Simulation summary

1. Ni$_{3}$Sb$_{2}$As$_{2}$ (space group P2$_{1}$/c, no. 14), (0 1 0)-oriented surface, 9.5 Å thick layer: HISS theoretical band-gap energy 0.00 eV
2. SrTaNO$_{2}$ (space group Pmc2$_{1}$, no. 26), +1% uniaxial deformation along [010]: WC orientationally averaged effective hole mass (harmonic average) 0.704 m₀
3. ordered Rb$_{1.5}$Li$_{0.5}$PuSe$_{3}$ (space group C2/m, no. 12): r²SCAN+rVV10 magnetization 0.26 T
4. intermetallic Y$_{3}$Cu$_{2}$Ga$_{4}$ (space group C2/m, no. 12): r2SCAN (remark: metallic, and in good metals electrons carry most of the heat) bulk/shear modulus ratio 1.49, longitudinal speed of sound 5.01 km/s, S-wave velocity V$_{S}$ 2.98 km/s, average speed of sound 3.30 km/s, θ$_{D}$ 365 K, minimum phonon thermal conductivity 0.84 W/mK